AcBiTiO6 [P-31c]; r2SCAN; Ti–O nearest-neighbor distance 1.97 Å; Bi–O nearest-neighbor distance 2.10 Å; Ac–O nearest-neighbor distance 2.55 Å
LaPtGa2 [Cmcm]; r2SCAN; Pt–Ga nearest-neighbor distance 2.53 Å; Ga–Ga nearest-neighbor distance 2.57 Å; La–Ga nearest-neighbor distance 3.11 Å; La–Pt nearest-neighbor distance 3.26 Å
Zr5TiAu2 [P-4m2]; r2SCAN; Zr–Zr nearest-neighbor distance 2.70 Å; Zr–Ti nearest-neighbor distance 2.73 Å; Zr–Au nearest-neighbor distance 3.03 Å
IrPt3Sn4 [P2/m]; r2SCAN; Ir–Sn nearest-neighbor distance 2.71 Å; Pt–Sn nearest-neighbor distance 2.72 Å